Simulation summary

monoclinic RuPSe in P2₁/c by PET-OMAD-S (machine-learned potential) => unit-cell volume 192.3 Å³, number of formula units Z 4
orthorhombic TaMoCuPt in Pmmm by WC => conventional cell volume (Z = 1) 59.08 Å³
rock salt CuCl by PBEsol+D3(BJ) => conventional cell volume 121.3 Å³, number of formula units Z 4
rhombohedral WMo in R3̄m by PBE => conventional cell volume (hexagonal axes) 98.18 Å³, number of formula units Z 3, volume per atom 16.36 Å³
Au2TiAl in Pmmn by r2SCAN => unit cell volume (Z = 2) 131.8 Å³, volume per atom 16.47 Å³
trigonal Si₂C in P3m1 by PBEsol => unit cell volume (12 atoms) 151.5 Å³, volume per atom 12.63 Å³
rhombohedral NaLaIn₂Cl₆ in R3 by PET-OMAD-S (machine-learned potential) => volume of the conventional unit cell (hexagonal axes, Z = 3) 925.9 Å³
cubic AgV₄S₈ in F4̄3m by r2SCAN => cell volume V (52 atoms) 956.3 Å³
cubic RhPS in P2₁3 by MACE-MPA-0 (machine-learned potential) => volume of the unit cell 189.6 Å³, number of atoms in the cell 12
orthorhombic Sc₆CuGa₅ in Cmmm by r2SCAN => volume of the conventional unit cell (24 atoms) 441.4 Å³
tetragonal NiIr₅Cu₄ in P4/n by PBE => conventional cell volume 264.8 Å³, number of atoms in the cell 20
triclinic HgGa₂Te₂Se₂ in P1 by LDA => cell volume V 195.9 Å³, number of formula units Z 1
epsilon-FeSi-type NiSi by PBEsol => unit cell volume (8 atoms) 89.66 Å³
FeGe2 in P4/mmm by PBEsol => unit-cell volume 42.33 Å³, number of atoms in the cell 3, volume per atom 14.11 Å³
orthorhombic FeGeS₂ in C222 by r2SCAN+rVV10 => cell volume V (Z = 36) 3011 Å³
tetragonal PdAl₄Si in I4₁/amd by r2SCAN => cell volume V (Z = 4) 416.8 Å³